First-principles data

tetragonal Pt₂Si by r2SCAN meta-GGA → Pt 5d orbital occupancy per atom 9.0, normalized first moment of the occupied Pt 5d projected density of states about EF -4.43 eV, Si 3p orbital occupancy per atom 2.8, normalized first moment of the occupied Si 3p projected density of states about EF -5.72 eV
TiV₂O₆ (Cm, monoclinic) by r2SCAN+U → Ti 3d orbital occupancy per atom 1.9, normalized first moment of the occupied Ti 3d projected density of states about the VBM -4.72 eV, V 3d orbital occupancy per atom 2.9, normalized first moment of the occupied V 3d projected density of states about the VBM -3.72 eV, O 2p orbital occupancy per atom 4.9, normalized first moment of the occupied O 2p projected density of states about the VBM -4.04 eV
La₂FeSn₂ (C2/m, monoclinic) by r2SCAN meta-GGA → La 5d orbital occupancy per atom 2.2, normalized first moment of the occupied La 5d projected density of states about EF -1.81 eV, La 4f orbital occupancy per atom 0.1, normalized first moment of the occupied La 4f projected density of states about EF -1.36 eV, Fe 3d orbital occupancy per atom 6.6, normalized first moment of the occupied Fe 3d projected density of states about EF -2.88 eV
Y3Ga4Al7 (C2/m) by r2SCAN meta-GGA → Al 3p orbital occupancy per atom 2.0, normalized first moment of the occupied Al 3p projected density of states about EF -4.20 eV
Cs₂Ni₂PdS₄ (Fmmm, orthorhombic) by r2SCAN+rVV10 → S 3p orbital occupancy per atom 4.7, normalized first moment of the occupied S 3p projected density of states about the VBM -3.40 eV
La₂Pd₄GaGe₃ (P4̄m2, tetragonal) by r2SCAN meta-GGA → Ge 4p orbital occupancy per atom 2.8, normalized first moment of the occupied Ge 4p projected density of states about EF -3.03 eV
Zr2PdIn (P4/mmm) by r2SCAN meta-GGA → In 5p orbital occupancy per atom 2.3, normalized first moment of the occupied In 5p projected density of states about EF -2.69 eV
CrFe₆Al₅ (Cmmm, orthorhombic) by r2SCAN meta-GGA → Cr 3d orbital occupancy per atom 5.1, normalized first moment of the occupied Cr 3d projected density of states about EF -2.00 eV, Fe 3d orbital occupancy per atom 6.9, normalized first moment of the occupied Fe 3d projected density of states about EF -2.46 eV, Al 3p orbital occupancy per atom 2.5, normalized first moment of the occupied Al 3p projected density of states about EF -3.93 eV